Simulation summary

rhombohedral copper aluminum germanide (CuAlGe) in R-3m / r2SCAN meta-GGA / unit-cell volume (hexagonal axes, 18 atoms): 289.6 Å³